{"compound": "wolframite-type nickel tungstate", "method": "r2SCAN meta-GGA", "conventional cell volume (Z = 2) [Å³]": 127.2}
{"compound": "SnGeC14", "space_group": "P-4m2, tetragonal", "method": "SevenNet-l3i5 (machine-learned potential)", "conventional cell volume (16 atoms) [Å³]": 121.6}
{"compound": "hexagonal Ge2Sb2Te5", "space_group": "P-3m1", "method": "r2SCAN+D4", "conventional cell volume (Z = 1) [Å³]": 276.5}
{"compound": "2H-WSSe", "space_group": "P63mc", "method": "DFT-LDA", "conventional cell volume (Z = 2) [Å³]": 110.1, "volume per atom [Å³]": 18.35}
{"compound": "Sn2Au2CuIn", "space_group": "Immm, orthorhombic", "method": "GGA-PBE", "conventional cell volume [Å³]": 253.4, "number of formula units Z": 2}
{"compound": "cesium hexafluoromanganate(IV)", "space_group": "Fm-3m, cubic", "method": "MACE-MPA-0 (machine-learned potential)", "conventional cell volume [Å³]": 790.3, "number of atoms in the cell": 36, "volume per atom [Å³]": 21.95}
{"compound": "zinc telluride", "method": "r2SCAN meta-GGA", "conventional cell volume [Å³]": 228.4, "number of atoms in the cell": 8}
{"compound": "HgCd2SSe2", "space_group": "Cmc21, orthorhombic", "method": "Stillinger-Weber (force field)", "conventional cell volume [Å³]": 643.7, "number of formula units Z": 4}
{"compound": "Mo2NbTa", "space_group": "P2/m, monoclinic", "method": "GGA-PBE", "conventional cell volume (4 atoms) [Å³]": 67.58, "volume per atom [Å³]": 16.89}
{"compound": "PuCs4O5", "space_group": "I4, tetragonal", "method": "r2SCAN+rVV10", "conventional cell volume (20 atoms) [Å³]": 467.6, "volume per atom [Å³]": 23.38}
{"compound": "Sn2Pt", "space_group": "Pnnm, orthorhombic", "method": "r2SCAN meta-GGA", "conventional cell volume [Å³]": 141.3, "number of atoms in the cell": 6}
{"compound": "Ge", "space_group": "C2/m", "method": "BEEF-vdW", "conventional cell volume [Å³]": 312.8, "number of atoms in the cell": 12}
{"compound": "Ta2CSb2", "space_group": "P-3m1, trigonal", "method": "r2SCAN meta-GGA", "conventional cell volume [Å³]": 98.30, "number of atoms in the cell": 5}
{"compound": "Cu8NiCo3", "space_group": "P-3m1, trigonal", "method": "PET-OMat-S (machine-learned potential)", "conventional cell volume (12 atoms) [Å³]": 137.3}
{"compound": "Y8C2BiP3", "space_group": "Amm2, orthorhombic", "method": "r2SCAN+SOC", "conventional cell volume (Z = 2) [Å³]": 654.7, "volume per atom [Å³]": 23.38}
{"compound": "Nb4W", "space_group": "C2/m, monoclinic", "method": "MACE-MPA-0 (machine-learned potential)", "conventional cell volume [Å³]": 177.6, "number of formula units Z": 2, "volume per atom [Å³]": 17.76}
{"compound": "BeCdZn2Se4", "space_group": "R3m", "method": "SevenNet-0 (machine-learned potential)", "conventional cell volume (hexagonal axes, 24 atoms) [Å³]": 562.9}
{"compound": "RbAgSiF6", "space_group": "P312", "method": "DFT-LDA", "conventional cell volume (Z = 1) [Å³]": 139.6}
{"compound": "Rh3MnZr4", "space_group": "P4/mmm, tetragonal", "method": "r2SCAN meta-GGA", "conventional cell volume (8 atoms) [Å³]": 143.2}
{"compound": "rocksalt strontium sulfide", "space_group": "Fm-3m, cubic", "method": "GGA-PBE", "conventional cell volume [Å³]": 222.9, "number of formula units Z": 4}
{"compound": "Hg3S2Te", "space_group": "R3m, rhombohedral", "method": "PET-OMAD-S (machine-learned potential)", "conventional cell volume (hexagonal axes, 18 atoms) [Å³]": 507.8}
{"compound": "Tl3VS4", "space_group": "I-43m", "method": "rev-vdW-DF2", "conventional cell volume [Å³]": 429.4, "number of formula units Z": 2}
{"compound": "PdCoIn2", "space_group": "Fm-3m", "method": "DFT-LDA", "conventional cell volume [Å³]": 248.1, "number of formula units Z": 4}
{"compound": "Te4Sb3AsCl4", "space_group": "Cm, monoclinic", "method": "DFT-LDA", "conventional cell volume (Z = 2) [Å³]": 691.1}